Calculated properties

NiPtRhO6 (space group P-31c) | r²SCAN+U | energy above hull 100 meV/atom | states at Fermi level 0.35 per eV per atom | unenhanced Sommerfeld coefficient 7.29 mJ/(mol K²) | density 7.94 g/cm³ | formation energy with spin-orbit coupling -0.783 eV/atom
Fe2B7 (space group Pbam) | r²SCAN | energy above hull 15 meV/atom | cohesive energy 5.96 eV/atom | states at Fermi level 0.17 per eV per atom | unenhanced Sommerfeld coefficient 3.69 mJ/(mol K²) | density 4.83 g/cm³
La₂GeSi₂ (space group C2/m, no. 12) | r²SCAN | energy above hull 80 meV/atom | cohesive energy 4.95 eV/atom | states at Fermi level 0.43 per eV per atom | unenhanced Sommerfeld coefficient 5.10 mJ/(mol K²) | density 5.58 g/cm³
Zr3CoSi3 (space group C2/m) | r²SCAN | energy above hull 0.0 meV/atom | cohesive energy 6.04 eV/atom | states at Fermi level 0.37 per eV per atom | unenhanced Sommerfeld coefficient 6.02 mJ/(mol K²) | density 6.00 g/cm³